crystal & symmetry & system & functional & result \\
\hline
GaAlN2 & P3m1 & -1.2% biaxial strain in the (0001) plane & r²SCAN+D3(BJ) & electron effective mass m* 0.25 m₀ \\
BiZnO2Cl & P4mm & - & HSE06 hybrid DFT & calculated E$_{g}$ 3.3 eV \\
Lu$_{4}$PtTe$_{4}$ & No. 215 & - & r²SCAN+rVV10 & calculated E$_{g}$ 0.0 eV \\
ZB indium(III) phosphide & - & uniaxially strained by +2% along [111], zero transverse strain & Vashishta (force field) & frequency of the lowest Γ-point optical mode (negative values denote imaginary frequencies) 301.5 cm-1 \\
Ba$_{2}$CuSbF$_{2}$ & No. 194 & - & r2SCAN meta-GGA & V/N 25 Å^3/atom \\
LiMoBeB$_{3}$ & No. 156 & - & r2SCAN meta-GGA & calculated smallest valence-to-conduction band separation at the same k-point 0.31 eV \\
Cu$_{2}$SiO$_{3}$ & No. 36 & - & DFT (PBEsol) & V/N 12 Å^3/atom \\
LiAuSn$_{2}$(10$\bar{1}$0) surface & No. 164 & 11.3 Å thick film & r2SCAN meta-GGA & electron work function 4.0 eV \\
antimonyl bromide (SbOBr) & No. 31 & - & r²SCAN+D4 & V/N 21 Å^3/atom \\
Mn$_{2}$VO$_{4}$ & No. 8 & - & r²SCAN+U & V/N 11 Å^3/atom \\
MgMnFeO$_{4}$ & No. 74 & - & r²SCAN+U & V/N 11 Å^3/atom \\
TlBiS2 & R-3m & - & GLLB-SC & harmonic mean of the directional hole effective masses 0.205 m₀ \\